Computed values

CaNb₂O₆ (C2/m, No. 12) was studied in r2SCAN, where its electron Fröhlich parameter α_e equals 3.22, its polaron binding energy E_pol (electron) equals 247 meV, its polaron mass for electrons equals 3.3 m_e, its Frohlich coupling strength for holes equals 3.61, its binding energy E_pol of a hole polaron equals 292 meV and its average LO phonon energy equals 75 meV.
Within r2SCAN, perovskite KZnF3 (Pm-3m) is found to have an electron Fröhlich parameter α_e of 3.84, a polaron binding energy E_pol (electron) of 182 meV, a polaron mass for electrons of 1.1 m_e, a Frohlich coupling strength for holes of 7.97 and an average LO phonon energy of 45 meV.
YTiSbO6 (P312) was studied in r2SCAN, where its electron Fröhlich parameter α_e equals 2.91, its polaron binding energy E_pol (electron) equals 217 meV, its polaron mass for electrons equals 2.2 m_e, its Frohlich coupling strength for holes equals 5.89 and its average LO phonon energy equals 73 meV.
Sc₂TiO₅ (Pnma, No. 62) was studied in r2SCAN, where its electron Fröhlich parameter α_e equals 4.85, its polaron binding energy E_pol (electron) equals 398 meV and its average LO phonon energy equals 79 meV.
Sr₃LaP₃ (P2₁3, No. 198) was studied in r2SCAN+rVV10 and r2SCAN, where its electron Fröhlich parameter α_e equals 1.31, its polaron binding energy E_pol (electron) equals 43 meV, its polaron mass for electrons equals 0.94 m_e, its Frohlich coupling strength for holes equals 0.971, its binding energy E_pol of a hole polaron equals 31 meV and its polaron-renormalized hole effective mass equals 0.57 m_e.
Na4MgSi2Se6 (C2) was studied in r2SCAN, where its electron Fröhlich parameter α_e equals 2.40, its polaron binding energy E_pol (electron) equals 70 meV, its polaron mass for electrons equals 1.5 m_e, its Frohlich coupling strength for holes equals 3.38 and its binding energy E_pol of a hole polaron equals 99 meV.
Within r2SCAN, Mg₂B₂₄C (P4̄n2, No. 118) is found to have an electron Fröhlich parameter α_e of 0.415, a polaron binding energy E_pol (electron) of 14 meV, a polaron mass for electrons of 0.44 m_e, a Frohlich coupling strength for holes of 0.646, a binding energy E_pol of a hole polaron of 21 meV and a polaron-renormalized hole effective mass of 1.0 m_e.
pyrochlore Tm₂Sn₂O₇ was studied in r2SCAN, where its electron Fröhlich parameter α_e equals 1.88, its polaron binding energy E_pol (electron) equals 111 meV, its polaron mass for electrons equals 0.50 m_e, its Frohlich coupling strength for holes equals 4.07, its binding energy E_pol of a hole polaron equals 249 meV and its polaron-renormalized hole effective mass equals 5.2 m_e.
Within r2SCAN, BaCaF4 (P4/mmm) is found to have an electron Fröhlich parameter α_e of 4.54, a polaron binding energy E_pol (electron) of 234 meV, a polaron mass for electrons of 2.1 m_e and an average LO phonon energy of 48 meV.
Within r2SCAN, spinel MgRh₂O₄ is found to have an electron Fröhlich parameter α_e of 0.675, a polaron binding energy E_pol (electron) of 50 meV, a polaron mass for electrons of 0.75 m_e, a Frohlich coupling strength for holes of 1.52, a binding energy E_pol of a hole polaron of 115 meV and a polaron-renormalized hole effective mass of 4.4 m_e.
Ba₂La₂O₅ (Pnma, No. 62) was studied in r2SCAN, where its electron Fröhlich parameter α_e equals 2.77, its polaron binding energy E_pol (electron) equals 148 meV, its polaron mass for electrons equals 1.0 m_e and its average LO phonon energy equals 51 meV.
Within r2SCAN, LaZn₃P₃ (P6₃/m, No. 176) is found to have an electron Fröhlich parameter α_e of 0.730, a polaron binding energy E_pol (electron) of 21 meV, a polaron mass for electrons of 0.52 m_e, a Frohlich coupling strength for holes of 0.610, a binding energy E_pol of a hole polaron of 17 meV and a polaron-renormalized hole effective mass of 0.34 m_e.
Within r2SCAN, RbP₄N₇ (Pnma, No. 62) is found to have an electron Fröhlich parameter α_e of 1.63, a polaron binding energy E_pol (electron) of 156 meV, a polaron mass for electrons of 1.2 m_e, a Frohlich coupling strength for holes of 2.72 and a binding energy E_pol of a hole polaron of 263 meV.
Within r2SCAN, antifluorite Li2S (Fm-3m) is found to have an electron Fröhlich parameter α_e of 1.34, a polaron binding energy E_pol (electron) of 79 meV, a polaron mass for electrons of 0.51 m_e, a Frohlich coupling strength for holes of 2.38, a binding energy E_pol of a hole polaron of 143 meV and a polaron-renormalized hole effective mass of 2.1 m_e.
SrAgScSe₃ (P2₁/m, No. 11) was studied in r2SCAN, where its electron Fröhlich parameter α_e equals 1.46, its polaron binding energy E_pol (electron) equals 39 meV, its polaron mass for electrons equals 0.76 m_e, its Frohlich coupling strength for holes equals 1.58, its binding energy E_pol of a hole polaron equals 42 meV and its polaron-renormalized hole effective mass equals 0.81 m_e.
BaYCuS₃ (Cmcm, No. 63) was studied in r2SCAN, where its electron Fröhlich parameter α_e equals 1.62, its polaron binding energy E_pol (electron) equals 52 meV, its polaron mass for electrons equals 0.83 m_e, its Frohlich coupling strength for holes equals 1.97, its binding energy E_pol of a hole polaron equals 62 meV and its polaron-renormalized hole effective mass equals 1.3 m_e.
BiSbSe₃ (Pnma, No. 62) was studied in r2SCAN+rVV10 and r2SCAN, where its electron Fröhlich parameter α_e equals 0.680, its polaron binding energy E_pol (electron) equals 12 meV, its polaron mass for electrons equals 0.24 m_e, its Frohlich coupling strength for holes equals 1.33, its binding energy E_pol of a hole polaron equals 25 meV and its polaron-renormalized hole effective mass equals 1.1 m_e.
CaAl9ZrO15(BO3) (P63/m) was studied in r2SCAN, where its electron Fröhlich parameter α_e equals 3.28, its polaron binding energy E_pol (electron) equals 274 meV and its average LO phonon energy equals 79 meV.
Ag2TeSe2S (Cc) was studied in r2SCAN+rVV10 and r2SCAN, where its electron Fröhlich parameter α_e equals 0.584, its polaron binding energy E_pol (electron) equals 10 meV, its Frohlich coupling strength for holes equals 0.528, its binding energy E_pol of a hole polaron equals 9.0 meV, its polaron-renormalized hole effective mass equals 0.45 m_e and its average LO phonon energy equals 17 meV.
Within r2SCAN, YAl₃N₄ (Cm, No. 8) is found to have an electron Fröhlich parameter α_e of 0.675, a polaron binding energy E_pol (electron) of 63 meV, a polaron mass for electrons of 0.33 m_e, a Frohlich coupling strength for holes of 2.59, a binding energy E_pol of a hole polaron of 250 meV and an average LO phonon energy of 93 meV.
Within r2SCAN, SrAl₄O₇ (Pmn2₁, No. 31) is found to have an electron Fröhlich parameter α_e of 3.84, a polaron binding energy E_pol (electron) of 165 meV, a polaron mass for electrons of 1.0 m_e, a Frohlich coupling strength for holes of 14.2 and an average LO phonon energy of 41 meV.
Within r2SCAN+rVV10 and r2SCAN, SrYAgTeSe₂ (Cmcm, No. 63) is found to have an electron Fröhlich parameter α_e of 2.14, a polaron binding energy E_pol (electron) of 47 meV, a polaron mass for electrons of 1.4 m_e, a Frohlich coupling strength for holes of 1.70, a binding energy E_pol of a hole polaron of 37 meV and a polaron-renormalized hole effective mass of 0.72 m_e.
Nd₄Cu₂O₇ (C2/m, No. 12) was studied in r2SCAN, where its electron Fröhlich parameter α_e equals 1.91, its polaron binding energy E_pol (electron) equals 91 meV, its polaron mass for electrons equals 0.68 m_e, its Frohlich coupling strength for holes equals 5.85 and its average LO phonon energy equals 47 meV.
beta-FeP4 (C2/c) was studied in r2SCAN, where its electron Fröhlich parameter α_e equals 0.180, its polaron binding energy E_pol (electron) equals 8.5 meV, its Frohlich coupling strength for holes equals 0.224, its binding energy E_pol of a hole polaron equals 11 meV, its polaron-renormalized hole effective mass equals 1.0 m_e and its average LO phonon energy equals 47 meV.
Within r2SCAN, ordered Mg₀.₅Cd₀.₂₅Zn₀.₂₅S (I4̄2m, No. 121) is found to have an electron Fröhlich parameter α_e of 0.752, a polaron binding energy E_pol (electron) of 33 meV, a polaron mass for electrons of 0.27 m_e, a Frohlich coupling strength for holes of 1.69, a binding energy E_pol of a hole polaron of 75 meV and an average LO phonon energy of 44 meV.
Within r2SCAN+rVV10 and r2SCAN, Ge₂P₂S₆ (Pc, No. 7) is found to have an electron Fröhlich parameter α_e of 1.70, a polaron binding energy E_pol (electron) of 43 meV, a polaron mass for electrons of 1.1 m_e, a Frohlich coupling strength for holes of 2.43, a binding energy E_pol of a hole polaron of 62 meV and a polaron-renormalized hole effective mass of 2.5 m_e.
LaCuSeS (P2₁/c, No. 14) was studied in r2SCAN, where its electron Fröhlich parameter α_e equals 0.956, its polaron binding energy E_pol (electron) equals 25 meV, its polaron mass for electrons equals 0.51 m_e, its Frohlich coupling strength for holes equals 1.02, its binding energy E_pol of a hole polaron equals 27 meV and its polaron-renormalized hole effective mass equals 0.56 m_e.
Within r2SCAN, Li₂NbO₃ (C2/m, No. 12) is found to have an electron Fröhlich parameter α_e of 3.08, a polaron binding energy E_pol (electron) of 223 meV, a polaron mass for electrons of 4.0 m_e, a Frohlich coupling strength for holes of 3.48, a binding energy E_pol of a hole polaron of 257 meV and a polaron-renormalized hole effective mass of 5.3 m_e.
Sr₂Cu₂SeSF₂ (P4mm, No. 99) was studied in r2SCAN, where its electron Fröhlich parameter α_e equals 1.41, its polaron binding energy E_pol (electron) equals 46 meV, its polaron mass for electrons equals 0.42 m_e and its average LO phonon energy equals 32 meV.
ordered CaZr₀.₅Ti₀.₅O₃ (P2₁/c, No. 14) was studied in r2SCAN, where its electron Fröhlich parameter α_e equals 2.64, its polaron binding energy E_pol (electron) equals 227 meV and its average LO phonon energy equals 83 meV.
SrYScTe₄ (P2/m, No. 10) was studied in r2SCAN+rVV10 and r2SCAN, where its electron Fröhlich parameter α_e equals 1.11, its polaron binding energy E_pol (electron) equals 28 meV, its polaron mass for electrons equals 0.58 m_e, its Frohlich coupling strength for holes equals 0.904, its binding energy E_pol of a hole polaron equals 22 meV and its polaron-renormalized hole effective mass equals 0.37 m_e.
Within r2SCAN, Zr2FePdBi2 (I-42d) is found to have an electron Fröhlich parameter α_e of 0.388, a polaron binding energy E_pol (electron) of 11 meV, a polaron mass for electrons of 0.94 m_e and an average LO phonon energy of 28 meV.